Calculated properties

[r2SCAN+rVV10] monoclinic YAu3P2 (space group C2/m, No. 12): D_calc = 9.30 g cm⁻³, signed distance to the hull of all other phases (positive above) = 311 meV per atom, crystal binding energy relative to isolated atoms = 4.17 eV per atom, density of states at the Fermi level = 0.47 per eV per atom
[PBEsol] rhombohedral Ag5Sn (space group R32, No. 155): mean density of states in a window of roughly ±0.2 eV centred on EF = 0.267 states/eV per atom
[PBEsol] Cs2SrZn2Se2S2 (space group C2/m): formation energy per atom = -1.26 eV per atom
[r²SCAN] monoclinic SnP2O6 (space group Cc, No. 9): isochoric specific heat capacity (298 K) = 0.527 J/g·K